RuCo2Si (Fm-3m) / PBE (remark: doubtful) / volume of the unit cell (Z = 4): 193.1 Å³
BaSr3Pd (Cmmm) / r2SCAN+rVV10 / volume of the unit cell (20 atoms): 934.6 Å³
NbVSe5 (Pmn21) / PBE+U / volume of the unit cell: 405.6 Å³ / number of atoms in the cell: 14
Sn3SrSe4 (Cmmm) / r2SCAN / volume of the unit cell (16 atoms): 455.0 Å³
ordered Ta0.8Nb0.2C (P6_3/mmc) / r2SCAN / volume of the unit cell: 222.6 Å³ / number of atoms in the cell: 20 / volume per atom: 11.13 Å³
Ba2C3 (C2/m) / r2SCAN / volume of the unit cell (Z = 2): 207.9 Å³
FeBiBa2S5 (Pnma) / r2SCAN0 / volume of the unit cell (36 atoms): 983.5 Å³ / volume per atom: 27.32 Å³
Tl3Fe (P4_2/mnm) / PET-OMat-S (machine-learned potential) / volume of the unit cell (16 atoms): 396.5 Å³ / volume per atom: 24.78 Å³
GaYN2 (P-4m2) / PBE / volume of the unit cell: 59.79 Å³ / number of atoms in the cell: 4
Sn15CuTe16 (R3m) / r2SCAN+rVV10 / volume of the unit cell (hexagonal axes, Z = 3): 3024 Å³
InS (P6_3/mmc) / LDA / volume of the unit cell (Z = 4): 201.4 Å³
RuMoTi2 (Fm-3m) / r2SCAN / volume of the unit cell (Z = 4): 239.7 Å³
Ga4GeC4 (P6_3mc) / HSE06 / volume of the unit cell: 220.3 Å³ / number of formula units Z: 2 / volume per atom: 12.24 Å³
CsBrF2 (Pnnm) / PBEsol / volume of the unit cell (8 atoms): 218.7 Å³ / volume per atom: 27.34 Å³
NiPtFeMn (P4mm) / LDA / volume of the unit cell: 47.42 Å³ / number of atoms in the cell: 4
Ga2AlPAs2 (I-4m2) / LDA / volume of the unit cell (Z = 2): 256.6 Å³
GeBi2Se2Te2 (R-3m) / rVV10 / volume of the unit cell (hexagonal axes, 21 atoms): 633.0 Å³ / volume per atom: 30.14 Å³
LiAlH4 (I41/a) / r2SCAN / volume of the unit cell (24 atoms): 214.3 Å³ / volume per atom: 8.930 Å³
PdCoZr2Si2 (C2/m) / HSE06 / volume of the unit cell (12 atoms): 185.1 Å³
LaGaSi (P-6m2) / revTPSS / volume of the unit cell: 65.29 Å³ / number of atoms in the cell: 3 / volume per atom: 21.76 Å³
Mg2CoF6 (P-31c) / PBE+U / volume of the unit cell: 204.1 Å³ / number of atoms in the cell: 18
A15 IrV3 (Pm-3n) / LAK / volume of the unit cell (8 atoms): 110.4 Å³
InMg2Ca3 (P4/mmm) / r2SCAN / volume of the unit cell (Z = 1): 180.8 Å³ / volume per atom: 30.14 Å³
Ga3PbTe4 (C2/m) / r2SCAN+rVV10 / volume of the unit cell: 1033 Å³ / number of formula units Z: 4
Rh6NiMn (P4/mmm) / r2SCAN / volume of the unit cell: 107.1 Å³ / number of formula units Z: 1 / volume per atom: 13.39 Å³
InPd2Ni (F-43m) / PBE+D2 / volume of the unit cell: 244.6 Å³ / number of atoms in the cell: 16
orthorhombic LaInO3 (Pnma) / SevenNet-0 (machine-learned potential) / volume of the unit cell: 289.7 Å³ / number of atoms in the cell: 20
SnCu2Y2 (Cmmm) / MS2 / volume of the unit cell (Z = 2): 210.8 Å³
VGaC2 (R3m) / PET-OMat-S (machine-learned potential) / volume of the unit cell (hexagonal axes, 12 atoms): 147.1 Å³
Sc3O (P6_322) / r2SCAN / volume of the unit cell: 142.2 Å³ / number of atoms in the cell: 8
Al4Sc5La (P4/mmm) / PBEsol / volume of the unit cell: 207.0 Å³ / number of atoms in the cell: 10
ordered Sn0.375Ge0.625 (P3m1) / MACE-MPA-0 (machine-learned potential) / volume of the unit cell (8 atoms): 221.8 Å³